Simulation summary

formula	symmetry	case	theory	result
vaterite-type YBO₃	C2/c, #15	hole carriers	HSE06 + SOC	absolute Seebeck coefficient S(T = 300 K) at doping level N = 1e+18 cm⁻³ 740 μV K⁻¹; absolute Seebeck coefficient S(T = 300 K) at doping level N = 1e+19 cm⁻³ 542 μV K⁻¹; absolute Seebeck coefficient S(T = 300 K) at doping level N = 1e+20 cm⁻³ 343 μV K⁻¹; absolute Seebeck coefficient S(T = 300 K) at doping level N = 1e+21 cm⁻³ 147 μV K⁻¹
C₁₀H₁₀Cl₅FeN₂	Ama2, #40	-	r²SCAN+rVV10	calculated band gap 1.83 eV